First-principles data

AgCu2TeO6 (C2/c), neutral Cu vacancy, Cu-rich by r2SCAN => E_f (unrelaxed) 4.05 eV, net moment change 1 μB
Heusler AlCo₂Ta, neutral Ta monovacancy, Ta-rich chemical potentials by r2SCAN (remark: ends as Co on Ta's site beside a vacancy of Co) => E_f (unrelaxed) 4.60 eV, net moment change 1 μB
CrNbP (Pnma, orthorhombic), neutral P monovacancy, P-rich chemical potentials by r2SCAN => E_f (unrelaxed) 5.00 eV, net moment change -4.5 μB
3R-Se₂Ta, neutral Ta monovacancy, Ta-rich chemical potentials by r2SCAN+rVV10 => E_f (unrelaxed) 5.10 eV, net moment change 5 μB
CdMg₃O₄ (Pmn2₁, orthorhombic), neutral O monovacancy, Wyckoff position 2a at (0, 0.2, 0.63), O-rich limit by r2SCAN => E_f (unrelaxed) 5.52 eV, net moment change 0.0 μB
apatite-type FO₁₂Sr₅V₃, neutral vanadium monovacancy, V-rich chemical potentials by r2SCAN => E_f (unrelaxed) 17.06 eV, net moment change 1 μB
Ag₂Cr₂PdS₆ (C2/m, monoclinic), neutral Ag monovacancy, Ag-rich chemical potentials by r2SCAN => E_f (unrelaxed) 0.91 eV
Ge₃Ta₅ (I4/mcm, tetragonal), neutral Ge monovacancy, Wyck. 8h, x/a = 0.36, y/b = 0.86, z/c = 0, Ge-rich chemical potentials by r2SCAN => E_f (unrelaxed) 2.05 eV, net moment change 0.0 μB
AsSc₂Se (P6₃/mmc, hexagonal), neutral Se monovacancy, Se-rich chemical potentials by r2SCAN => E_f (unrelaxed) 4.85 eV, net moment change 0.0 μB
Ag₂CdGeS₄ (Pmn2₁, orthorhombic), neutral Cd monovacancy, Cd-rich chemical potentials by r2SCAN => E_f (unrelaxed) 3.48 eV, net moment change 0.0 μB
enargite-type Cu₃PS₄, neutral P monovacancy, P-rich chemical potentials by r2SCAN => E_f (unrelaxed) 4.06 eV
wurtsalt N₂ZnZr, neutral N monovacancy, N-rich chemical potential, lattice site 1c, frac. coords. [2/3, 1/3, 0.19] by r2SCAN => E_f (unrelaxed) 3.60 eV
Ge₄SSe₃ (P1̄, triclinic), neutral S monovacancy, S-rich chemical potentials by r2SCAN+rVV10 => E_f (unrelaxed) 2.89 eV, net moment change 0.0 μB
Y2OS2 (P21/c), neutral S vacancy, site 4e at 0.42 0.22 0.47, S-rich by r2SCAN => E_f (unrelaxed) 4.78 eV, net moment change 0.0 μB
Te₂V (C2/m, monoclinic), neutral Te monovacancy, Te-rich chemical potentials by r2SCAN+rVV10 => E_f (unrelaxed) 2.21 eV
Al₄Ba₃O₉ (P1̄, triclinic), neutral Al monovacancy, Wyckoff position 2i (0.43, 0.82, 0.91), Al-rich limit by r2SCAN => E_f (unrelaxed) 13.27 eV, net moment change 1 μB
B₃CNb₃ (Cmcm, orthorhombic), neutral B monovacancy, B-rich growth conditions, 4c site at fractional coordinates (0, 0.48, 0.25) by r2SCAN => E_f (unrelaxed) 1.19 eV, net moment change 0.0 μB
ScMn6Ge6 (P6/mmm), neutral Mn vacancy, Mn-rich by r2SCAN => E_f (unrelaxed) 1.69 eV, net moment change 1 μB
α-O₃W (P4/ncc, tetragonal), neutral O monovacancy, O-rich growth conditions, 4c site at fractional coordinates (0.25, 0.25, 0.5) by r2SCAN => E_f (unrelaxed) 5.71 eV, net moment change 0.0 μB
C₃Te₂Y₆ (C2/m, monoclinic), neutral Te monovacancy, Te-rich chemical potentials by r2SCAN => E_f (unrelaxed) 3.76 eV, net moment change 0.9 μB
AlO₄Ru (P2₁/c, monoclinic), neutral Al monovacancy, Al-rich chemical potentials by r2SCAN => E_f (unrelaxed) 12.28 eV
NZn₂Zr₄ (Fd3̄m, cubic), neutral Zn monovacancy, Zn-rich chemical potentials by r2SCAN => E_f (unrelaxed) 1.97 eV, net moment change 0.0 μB
BaO₂Zn (P3₁21, trigonal), neutral O monovacancy, O-rich chemical potentials by r2SCAN => E_f (unrelaxed) 5.04 eV, net moment change 0.0 μB